First-principles data

At the r2SCAN+rVV10 level, CuNpBr6 [C2] shows a magnetic moment per atom of 0.0 Bohr magnetons per atom.
At the r2SCAN+rVV10 level, beryllium telluride [R-3m] shows an average on-site force constant of Be of 90 N/m and an average on-site force constant of Te of 126 N/m.
According to r2SCAN meta-GGA, BaPdO2 [Cmcm] has a vibrational frequency with the highest IR intensity of 513 cm^-1, an IR intensity of the most intense mode of 1101 km/mol, a ΣI_IR of 2088 km/mol and a highest polar longitudinal optical phonon frequency of 638 cm^-1.
At the r2SCAN+SOC level, LaYTl2Te2S2 [P2/m] shows an orientationally averaged effective hole mass (harmonic average) of 0.246 mₑ.
At the r2SCAN meta-GGA level, La2RhSn3 [Cm] shows a DOS at the Fermi level of 0.75 per eV per atom.
According to PBEsol+SOC, MnRh [Pm-3m] has a magnetic moment per atom of 2.0 Bohr magnetons per atom.
At the r2SCAN meta-GGA level, DyCuSn [P63/mmc] shows an imaginary part of the interband dielectric function at 3 eV of 9.1 and an imaginary part of the interband dielectric function at 5 eV of 9.8.
At the DFT-LDA level, Rb2InGaH4 [Amm2] shows an electron effective mass of 0.12 mₑ.
At the r2SCAN+rVV10 with HSE06 band edges level, In on Ag's site in Ag2In2Te3S [C2] (in the growth that favours it most) (remark: further charges may be stable) shows a formation energy (EF = Eg/2) of 0.80 eV.
At the r2SCAN+rVV10 with HSE06 band edges level, a Cu vacancy (V_Cu) in Cu2CdGeTe2Se2 [C2] (growth conditions most conducive to defect formation) shows a formation energy (EF = Eg/2) of 0.07 eV.
According to r2SCAN with spin–orbit coupling, electrons in the conduction band of Zn2InO2(PO4) [C2/c] has a thermoelectric power at 600 K and a carrier density of 1e+18 cm⁻³ of -447 μV/K, a thermoelectric power at 600 K and a carrier density of 1e+19 cm⁻³ of -253 μV/K and a thermoelectric power at 600 K and a carrier density of 1e+20 cm⁻³ of -93 μV/K.
At the SOGGA level, a neutral O self-interstitial (O_i) in SrMg2Ti2O7 [Imm2] (vs. pure elements, 24 atoms/cell) (remark: doubtful: it includes the strain energy of another functional's geometry) shows a formation energy E_f of 1.1 eV.
According to DFT (PBEsol), a C substitutional on P (C_P) (site 1 of 4) in GaAl5P4As2 [Cm] (doped with 12.5% carbon) has a calculated width of the largest electronic gap close to EF of 1.257 eV and a calculated highest occupied to lowest unoccupied eigenvalue gap of 0.000 eV.
At the r2SCAN+rVV10 level, Zr4PTe5 [C2/m] shows a bulk elastic modulus of 59 GPa.
At the r2SCAN meta-GGA level, SrPtSn3 [I4mm] shows a bulk elastic modulus of 70 GPa.
At the HSE06 with spin–orbit coupling level, holes in AgCu2PS4 [Pmn21] shows a thermoelectric power at room temperature and a carrier density of 1e+18 cm⁻³ of 454 μV/K, a thermoelectric power at room temperature and a carrier density of 1e+19 cm⁻³ of 261 μV/K, a thermoelectric power at room temperature and a carrier density of 1e+20 cm⁻³ of 102 μV/K and a thermoelectric power at room temperature and a carrier density of 1e+21 cm⁻³ of 54 μV/K.